Calculated properties

Formula	Space group	Theory	Result
intermetallic WCo	Pmma	PET-OMat-S (machine-learned potential)	cell volume 52.61 Å³; number of formula units Z 2
intermetallic TaNi6Ga	P4/mmm	r2SCAN meta-GGA	volume of the unit cell 92.30 Å³; number of formula units Z 1
As4B2GaIn	Amm2	r2SCAN+SOC	cell volume V 307.1 Å³; number of formula units Z 2
CSiY3	Pm-3m	GGA-PBEsol	unit cell volume 107.0 Å³; number of formula units Z 1